{"compound": "orthorhombic CoNiAs", "space_group": "Amm2", "method": "r2SCAN", "bulk modulus [GPa]": 156}
{"compound": "tetragonal BaZn2Sn2O7", "space_group": "I4/mmm", "method": "r2SCAN", "bulk modulus [GPa]": 163}
{"compound": "hexagonal Ge2VN4", "space_group": "P63/mmc", "method": "r2SCAN", "bulk modulus [GPa]": 96}
{"compound": "cubic GdPd", "space_group": "Pm-3m", "method": "r2SCAN", "bulk modulus [GPa]": 93}
{"compound": "monoclinic Sr2NdTaO6", "space_group": "P21/c", "method": "r2SCAN", "bulk modulus [GPa]": 141}
{"compound": "cubic Ba4As3", "space_group": "I-43d", "method": "r²SCAN+rVV10", "bulk modulus [GPa]": 35}
{"compound": "trigonal Hf2Ru3Sn", "space_group": "P-3m1", "method": "PET-OMat-S (machine-learned potential)", "bulk modulus [GPa]": 192}
{"compound": "orthorhombic Lu2Ir3Si5", "space_group": "Ibam", "method": "r2SCAN", "bulk modulus [GPa]": 181}